Computed values

We ran PBEsol, quasi-harmonic to first order, at constant pressure, with the electrons' part, if any on Sc2WAl3 (R-3m) and found that its Cp at 300 K (PBEsol) is 139.8 J/(mol K).

We ran PBEsol, quasi-harmonic to first order, at constant pressure, with the electrons' part, if any on VMnGa5 (Cmmm) and found that its Cp at 300 K (PBEsol) is 170.1 J/(mol K).

We ran PBEsol, quasi-harmonic to first order, at constant pressure, with the electrons' part, if any on CuBe2AlO4 (P-3m1) and found that its Cp at 300 K (PBEsol) is 125.6 J/(mol K).

We ran PBEsol, quasi-harmonic to first order, at constant pressure, with the electrons' part, if any on Ti6PdAu (Pm-3) and found that its Cp at 300 K (PBEsol) is 196.0 J/(mol K).

We ran PBEsol, quasi-harmonic to first order, at constant pressure, with the electrons' part, if any on Ag4Zn (I4/m) and found that its Cp at 300 K (PBEsol) is 128.0 J/(mol K).